formula; space group; method; result
KCrBr2F; P4/mmm; r²SCAN+U+rVV10; "shortest Cr–F distance 1.96 Å; shortest Cr–Br distance 2.72 Å; shortest K–Br distance 3.35 Å"
BaPdPtGa₃; Cmcm; r2SCAN meta-GGA; "shortest Pt–Ga distance 2.32 Å; shortest Pd–Ga distance 2.33 Å; shortest Ba–Ga distance 3.27 Å"
Sr2Au5Ga3; Ibam; r2SCAN meta-GGA; "shortest Au–Ga distance 2.53 Å; shortest Sr–Au distance 3.19 Å"
LaSc(PO4)2; P-3m1; r2SCAN meta-GGA; "shortest P–O distance 1.52 Å; shortest Sc–O distance 2.07 Å; shortest La–O distance 2.58 Å"
K₂AgNbS₄; Fddd; r²SCAN+rVV10; "shortest Nb–S distance 2.29 Å; shortest Ag–S distance 2.54 Å; shortest K–S distance 3.31 Å"
SrCuBi₂; P4/nmm; r²SCAN+rVV10; "shortest Cu–Bi distance 2.71 Å; nearest-neighbour spacing d(Bi–Bi) 3.24 Å; shortest Sr–Cu distance 3.40 Å"
NaCa2SbO; P4/mmm; r2SCAN meta-GGA; "shortest Na–O distance 2.33 Å; shortest Ca–O distance 2.39 Å; shortest Ca–Sb distance 3.33 Å"
Rh₆Sn₄B; P6₃/mmc; r2SCAN meta-GGA; "shortest Rh–B distance 2.08 Å; shortest Rh–Sn distance 2.69 Å"
ZnHPO₄·H₂O; P1̄; r²SCAN+rVV10; "shortest H–O distance 0.97 Å; shortest P–O distance 1.52 Å; shortest Zn–O distance 1.98 Å"
C₁₁H₁₅LaO₁₀; P1̄; r²SCAN+rVV10; "shortest H–O distance 0.98 Å; shortest H–C distance 1.08 Å; shortest C–O distance 1.26 Å; nearest-neighbour spacing d(C–C) 1.39 Å; shortest La–O distance 2.48 Å"
NbV₂Mo₆; P1̄; r2SCAN meta-GGA; "nearest-neighbour spacing d(V–V) 2.62 Å; shortest V–Mo distance 2.64 Å; nearest-neighbour spacing d(Mo–Mo) 2.69 Å; shortest Nb–Mo distance 2.71 Å"
B2 ScRu; Pm3̄m; r2SCAN meta-GGA; shortest Sc–Ru distance 2.77 Å
Sc2Rh4ZnAl; P4/mmm; r2SCAN meta-GGA; "shortest Rh–Al distance 2.66 Å; shortest Sc–Rh distance 2.66 Å; shortest Rh–Zn distance 2.69 Å"
YbBiBr₆; R3; r²SCAN+rVV10; "shortest Yb–Br distance 2.77 Å; shortest Bi–Br distance 2.86 Å"
USbSe₄; C2/m; r²SCAN+rVV10; "shortest U–Se distance 2.72 Å; shortest Sb–Se distance 2.85 Å"
LaCoN3; Cmmm; r2SCAN meta-GGA; "nearest-neighbour spacing d(N–N) 1.22 Å; shortest Co–N distance 1.83 Å; shortest La–N distance 2.55 Å"
La₄Ag₂O; I4/mmm; r2SCAN meta-GGA; "shortest La–O distance 2.51 Å; shortest La–Ag distance 2.91 Å"
Y₂NiGe₃; Pmm2; r2SCAN meta-GGA; "shortest Ni–Ge distance 2.27 Å; nearest-neighbour spacing d(Ge–Ge) 2.47 Å; shortest Y–Ge distance 2.97 Å; shortest Y–Ni distance 2.98 Å"
Rb₂KSbCl₆; P2₁/c; r²SCAN+rVV10; "shortest Sb–Cl distance 2.65 Å; shortest K–Cl distance 3.00 Å; shortest Rb–Cl distance 3.25 Å"
Mg3Pd12Sn; P4/mmm; r2SCAN meta-GGA; "shortest Mg–Pd distance 2.77 Å; nearest-neighbour spacing d(Pd–Pd) 2.77 Å; shortest Pd–Sn distance 2.80 Å"
FeNF₂; C2/m; r²SCAN+U+rVV10; "nearest-neighbour spacing d(N–N) 1.09 Å; shortest Fe–F distance 2.01 Å"
Y₃IrPt₂In₂Sn; Amm2; r2SCAN meta-GGA; "shortest Ir–Sn distance 2.71 Å; shortest Ir–In distance 2.78 Å; shortest Pt–Sn distance 2.86 Å; shortest Y–Pt distance 3.00 Å"
C14H18N2OS; P-1; r²SCAN+rVV10; "shortest H–N distance 1.03 Å; shortest C–H distance 1.08 Å; shortest C–N distance 1.33 Å; nearest-neighbour spacing d(C–C) 1.34 Å; shortest C–O distance 1.35 Å; shortest C–S distance 1.70 Å"
ordered Zr₀.₅Ti₀.₅Ta; F4̄3m; r2SCAN meta-GGA; "shortest Ti–Ta distance 2.92 Å; shortest Zr–Ta distance 2.92 Å; shortest Zr–Ti distance 2.92 Å"